First-principles data

1. monoclinic C10H16N2O4 (P21): DFT-HSE06 calculated smallest direct band-gap energy E_g,dir 4.77 eV, calculated band gap in the presence of spin-orbit coupling 4.68 eV
2. orthorhombic K3TlF4 (Amm2): DFT-HSE06 calculated smallest direct band-gap energy E_g,dir 5.21 eV, calculated band gap in the presence of spin-orbit coupling 4.29 eV, calculated minimum vertical band gap in the presence of SOC 4.31 eV
3. NaNpBr4 (Imma): DFT-HSE06 calculated smallest direct band-gap energy E_g,dir 3.13 eV
4. monoclinic YAgBr4 (C2/m): DFT-HSE06 calculated smallest direct band-gap energy E_g,dir 3.21 eV, calculated band gap in the presence of spin-orbit coupling 3.20 eV